Calculated properties

With PBEsol, we obtain for the Ir-Cu-Zn compound IrCuZn₆ (Pmm2) a θ_D^el of 322.0 K.
With PBEsol, we obtain for RbNa₂AgO₂ (rubidium sodium silver oxide) (Pnnm) a θ_D^el of 262.6 K.
Calculations on SrNbNO₂ (P4/mmm) with PET-MAD-S 1.6 (machine-learned potential) yield a θ_D^el of 620.6 K.
Calculations on Al₄PAs₂Sb (R3m) with SOGGA yield a θ_D^el of 365.5 K.
Calculations on ordered RuGa₀.₅Al₀.₅ (P4/mmm) with r2SCAN yield a θ_D^el of 486.2 K.
With r2SCAN, we obtain for Hf3Pt (Cmcm) a θ_D^el of 181.8 K.
With PBEsol, we obtain for NaCd₂InSe₄ (sodium cadmium indium selenide) (I-42m) a θ_D^el of 163.3 K.
With r2SCAN, we obtain for Cs₂Rb₂Mg₄Sb₃As (I4mm) a θ_D^el of 182.6 K.
With PBEsol, we obtain for BaSeBr (Immm) (cell parameters taken from BaSBr) a θ_D^el of 117.9 K.
With GFN1-xTB (tight binding), we obtain for Ag₂ZnI₄ (silver zinc iodide) (P-42m) a θ_D^el of 118.3 K.
Calculations on LiSrP (lithium strontium phosphide) (P4/nmm) with LDA yield a θ_D^el of 396.6 K.
With HSE06, we obtain for MoCoGaC (molybdenum cobalt gallium carbide) (P-6m2) a θ_D^el of 518.2 K.
Calculations on MgTlAsCl₆ (P312) with PBEsol yield a θ_D^el of 169.1 K.
With PBEsol, we obtain for the Ba-Sr-Zn compound BaSr₂Zn (P4/mmm) a θ_D^el of 162.6 K.
Calculations on Cs₂BaSrCl₆ (cesium barium strontium chloride) (P4/m) with PET-OMat-S+D3(BJ) (machine-learned potential) yield a θ_D^el of 157.8 K.
Calculations on the Au-Cu-Ag compound AuCu₂Ag (P4/mmm) with PBEsol yield a θ_D^el of 252.6 K.
Calculations on HfW₂NbSi₄ (hafnium tungsten niobium silicide) (Pm) with PBEsol yield a θ_D^el of 436.1 K.
With PBEsol, we obtain for Y₂ZnSnN₄ (yttrium zinc tin nitride) (Pm) a θ_D^el of 310.1 K.